With PBEsol, we obtain for SiGeSb (P-3m1) (remark: doubtful: it relaxed to a cell whose proportions differ from the given one's by over 8%) a unit-cell volume (Z = 2) of 167.4 Å³. Calculations on RbNbO3 (rubidium niobate) (P4mm, #99) with r²SCAN yield a volume of the unit cell (5 atoms) of 81.20 Å³. With PBEsol, we obtain for HfZr3N4 (Pm-3m, #221) a unit cell volume of 93.55 Å³ and a number of formula units Z of 1. With r²SCAN, we obtain for SiGe3C4 (Amm2, #38) a conventional cell volume of 193.0 Å³ and a number of formula units Z of 2.